Simulation summary

formula, symmetry, method, remark, bulk over shear modulus, longitudinal sound speed [km/s], transverse sound speed [km/s], mean sound speed [km/s], Debye temperature [K], minimum lattice thermal conductivity [W/(m K)]
Au4ScCa3, P4/mmm, r²SCAN, "metallic, and in good metals electrons carry most of the heat", 2.68, 3.34, 1.67, 1.87, 198, 0.47
Ga3Ir2Ca3, Pnma, r²SCAN, "metallic, and in good metals electrons carry most of the heat", 2.81, 4.00, 1.97, 2.21, 236, 0.57
NbSeO5, P1, r2SCAN+rVV10, -, 1.43, 4.44, 2.67, 2.95, 368, 0.96
Sc7Zr, Pmm2, r²SCAN, "metallic, and in good metals electrons carry most of the heat", 1.60, 5.72, 3.34, 3.71, 379, 0.81